Calculated properties

compound & space group & theory & static dielectric constant & measured \\
\hline
potassium chloride & - & B3LYP & 5 & static permittivity 5.03 (298 K, at 0.01 MHz) \\
CuRhGeS4 & Imma & r²SCAN & 16 & - \\